DFT results

Task: estimate the r2SCAN result for rhombohedral La₆CoIrPt₂ (R3).
Answer: perceptual lightness L* 77, colour parameter a* -2, CIE 1976 b* coordinate 11 and CIE 1976 a,b chroma 11

Q: What does r2SCAN give for LaIrAl5 (P4/mmm)?
A: The perceptual lightness L* is 75, the colour parameter a* is 2, the CIE 1976 b* coordinate is 2 and the CIE 1976 a,b chroma is 3.